DFT results

GaAl3N4 (P3m1, trigonal) by PBEsol => unit cell volume 85.52 Å³, number of formula units Z 1
hexagonal C40 titanium disilicide by PBEsol => cell volume 124.4 Å³, number of atoms in the cell 9, volume per atom 13.83 Å³
Hf5C2N3 (R-3m, rhombohedral) by PET-MAD-S 1.6 (machine-learned potential) => conventional cell volume (hexagonal axes, 30 atoms) 360.2 Å³, volume per atom 12.01 Å³
Ba4Bi2S (I4/mmm, tetragonal) by r2SCAN+rVV10 => unit cell volume (14 atoms) 619.4 Å³
In2GaP3 (I-4m2, tetragonal) by PBEsol => volume of the conventional unit cell 282.5 Å³, number of atoms in the cell 12, volume per atom 23.54 Å³
CaZrP2O8 (C2/m, monoclinic) by r2SCAN => unit-cell volume 315.8 Å³, number of formula units Z 2
CdBe3Te4 (P-43m) by r2SCAN => unit-cell volume 205.1 Å³, number of atoms in the cell 8
La2NiSn (R3m, rhombohedral) by r2SCAN => volume of the conventional unit cell (hexagonal axes) 305.1 Å³, number of formula units Z 3
Li3TaSe4 (P-43m) by PET-OMat-S (machine-learned potential) => volume of the unit cell (Z = 1) 250.8 Å³
Zr2PtPd (Cmmm, orthorhombic) by PET-MAD-S 1.6 (machine-learned potential) => unit cell volume 148.0 Å³, number of atoms in the cell 8
HfNbSi2 (Immm, orthorhombic) by PBEsol => cell volume 129.9 Å³, number of atoms in the cell 8
CdZnIn4O8 (R3m, rhombohedral) by r2SCAN+rVV10 => cell volume V (hexagonal axes) 551.8 Å³, number of formula units Z 3
Ba6BiS2I3 (C2/m, monoclinic) by r2SCAN+rVV10 => cell volume 946.1 Å³, number of formula units Z 2
W3TeO12 (P1) by r2SCAN => volume of the conventional unit cell (16 atoms) 201.9 Å³
CaLaH5 (R3m, rhombohedral) by r2SCAN => unit-cell volume (hexagonal axes, Z = 3) 254.7 Å³
Y2ScAlN4 (R-3m) by PET-OMat-S (machine-learned potential) => unit cell volume (hexagonal axes, 24 atoms) 296.1 Å³, volume per atom 12.34 Å³